DFT results

According to PBEsol, Al2 Ni1 Ru1 (P4/mmm, no. 123) has a volume of the conventional unit cell of 50.10 Å³ and a number of formula units Z of 1.
At the r²SCAN+rVV10 level, Ag1 Cl8 H2 Pu1 (P-1, no. 2) shows a volume of the conventional unit cell of 288.7 Å³, a number of formula units Z of 1 and a volume per atom of 24.06 Å³.
At the r²SCAN+rVV10 level, Mo1 Nb1 (P4/mmm, no. 123) shows a volume of the conventional unit cell of 33.99 Å³ and a number of atoms in the cell of 2.
At the MACE-MPA-0 (machine-learned potential) level, Co1 Hf1 Ni1 Sc1 (F-43m, no. 216) shows a volume of the conventional unit cell of 251.4 Å³ and a number of atoms in the cell of 16.
At the r²SCANh level, HgCd8Be7O16 (I-4) shows a volume of the conventional unit cell of 700.8 Å³ and a number of atoms in the cell of 64.
According to r2SCAN, La1 Mg2 N4 Nb1 (Pmn21, no. 31) has a volume of the conventional unit cell of 240.2 Å³ and a number of formula units Z of 2.
At the r2SCAN level, Au1 Eu1 P1 (I-4m2, no. 119) shows a volume of the conventional unit cell of 266.7 Å³ and a number of atoms in the cell of 12.
According to r²SCAN+rVV10, Ca1 In2 Se4 (R-3m, no. 166) has a volume of the conventional unit cell (hexagonal axes) of 611.3 Å³ and a number of atoms in the cell of 21.
According to HSE06, Ba2 Ge3 O10 Si1 (C2/m, no. 12) has a volume of the conventional unit cell of 773.1 Å³, a number of formula units Z of 4 and a volume per atom of 12.08 Å³.
According to LDA, Bi1 Sb1 Te5 (Cm, no. 8) has a volume of the conventional unit cell of 482.7 Å³ and a number of formula units Z of 2.
At the PBEsol level, ordered Ga0.8Al0.2P (I-4, no. 82) shows a volume of the conventional unit cell of 403.6 Å³ and a number of atoms in the cell of 20.
According to PBEsol, HfZrGeO6 (P3m1) has a volume of the conventional unit cell of 91.72 Å³, a number of atoms in the cell of 9 and a volume per atom of 10.19 Å³.
According to MACE-MPA-0 (machine-learned potential), Al3 As2 In1 P2 (Pmm2, no. 25) has a volume of the conventional unit cell of 186.4 Å³, a number of formula units Z of 1 and a volume per atom of 23.30 Å³.
At the GFN1-xTB (tight binding) level, Al1 As3 Ga1 In1 (P3m1, no. 156) shows a volume of the conventional unit cell of 143.0 Å³ and a number of atoms in the cell of 6.
According to rev-vdW-DF2, Re1 S4 Te2 W2 (P3m1, no. 156) has a volume of the conventional unit cell (Z = 1) of 182.9 Å³.
At the LDA level, As3 Cu1 Hf1 Ti1 (Pmm2, no. 25) shows a volume of the conventional unit cell (6 atoms) of 97.83 Å³.
At the PBE level, B20 NiSi shows a volume of the conventional unit cell (8 atoms) of 92.24 Å³ and a volume per atom of 11.53 Å³.
At the r2SCAN level, In1 N4 Sc1 Y2 (P4/mmm, no. 123) shows a volume of the conventional unit cell of 107.9 Å³, a number of formula units Z of 1 and a volume per atom of 13.49 Å³.
According to r2SCAN, Ag1 As1 Cd2 I2 (I-4m2, no. 119) has a volume of the conventional unit cell (Z = 2) of 411.0 Å³ and a volume per atom of 34.25 Å³.
According to PET-OMat-S (machine-learned potential), Bi2 Mo2 O7 (Fd-3m, no. 227) has a volume of the conventional unit cell (88 atoms) of 1196 Å³.
According to CHGNet 0.3.0 (machine-learned potential), B2 NiAl has a volume of the conventional unit cell of 24.05 Å³, a number of atoms in the cell of 2 and a volume per atom of 12.02 Å³.
At the PBEsol level, BaHfAs2O8 (P-3) shows a volume of the conventional unit cell (Z = 1) of 185.5 Å³.
At the PBEsol level, Ir5 Ni1 (P4/mmm, no. 123) shows a volume of the conventional unit cell of 80.80 Å³ and a number of formula units Z of 1.
According to r²SCAN0, zincblende InSb (F-43m, no. 216) has a volume of the conventional unit cell of 274.9 Å³ and a number of formula units Z of 4.